With r²SCAN, we obtain for MgIn5 in P-6m2 a cohesive energy Ec of 2.29 eV atom⁻¹, a density of states at the Fermi level of 0.44 per eV per atom, an unenhanced Sommerfeld coefficient γ of 6.18 mJ/(mol K²) and a mass per unit volume of 6.50 g/cc. Calculations on Mn7Pd9 in I4/mmm with r²SCAN yield a mean atomic volume Vat (T = 300 K) of 14.96 Å3/atom, a mass density at 300 K of 9.31 g/cc, a bulk modulus K0 in the static approximation of 145 GPa, a modulus of hydrostatic compression at a temperature of 0 K of 142 GPa, a modulus of hydrostatic compression at a temperature of 300 K of 137 GPa and a heat capacity Cp at 300 K of 392 J/(mol K).